Calculations on DyAg2In (Fm-3m) with PET-OMat-S (machine-learned potential) yield a unit cell volume (Z = 4) of 341.4 Å³ and a volume per atom of 21.34 Å³. Calculations on Fe5Ge2 (R-3m) with r2SCAN+rVV10 yield a conventional cell volume (hexagonal axes, Z = 3) of 254.7 Å³. With PET-MAD-S 1.6 (machine-learned potential), we obtain for trigonal C4SiTaZr2 (P3m1) a conventional cell volume (Z = 1) of 114.3 Å³ and a volume per atom of 14.29 Å³. With PET-OMAD-S (machine-learned potential), we obtain for orthorhombic CaIPSr (Pmm2) a volume of the conventional unit cell (Z = 1) of 165.1 Å³. With r2SCAN+SOC, we obtain for tetragonal Nb8Sn (I4/mmm) a conventional cell volume of 332.4 Å³, a number of formula units Z of 2 and a volume per atom of 18.46 Å³. Calculations on Ge4Sn2SiC (Pm) with DFT-r2SCAN yield a unit cell volume (8 atoms) of 176.0 Å³. With DFT-r2SCAN, we obtain for orthorhombic Hf2SeZr (Cmcm) a unit cell volume of 323.8 Å³, a number of atoms in the cell of 16 and a volume per atom of 20.24 Å³. With DFT-r2SCAN, we obtain for rhombohedral Mg3O6Te (R3) a conventional cell volume (hexagonal axes, 30 atoms) of 317.4 Å³. Calculations on orthorhombic Au3Hf (Pmmn) with r2SCAN+rVV10 yield a cell volume (Z = 2) of 141.6 Å³. With DFT-r2SCAN, we obtain for MgAlPSe (R3m) a unit cell volume (hexagonal axes) of 277.2 Å³, a number of atoms in the cell of 12 and a volume per atom of 23.10 Å³. With DFT-HSE06, we obtain for rhombohedral As2Ga3InP2 (R3m) a unit cell volume (hexagonal axes) of 550.9 Å³ and a number of formula units Z of 3. Calculations on KOH (P21/c) with DFT-HSE06 yield a unit cell volume (Z = 4) of 170.0 Å³ and a volume per atom of 14.17 Å³. With r2SCAN+U, we obtain for trigonal Fe2GaLi3O6 (P-3m1) a unit cell volume of 108.4 Å³, a number of formula units Z of 1 and a volume per atom of 9.030 Å³. With DFT-PBEsol, we obtain for CrGa4 (Immm) (remark: not the ground state) a unit-cell volume of 168.4 Å³ and a number of atoms in the cell of 10. With HSE06+D3, we obtain for BiTeI (P63mc) a volume of the unit cell (6 atoms) of 213.9 Å³. Calculations on cubic BaS3Ti (Pm-3m) with PET-MAD-S 1.6 (machine-learned potential) yield a unit cell volume (5 atoms) of 112.5 Å³ and a volume per atom of 22.50 Å³.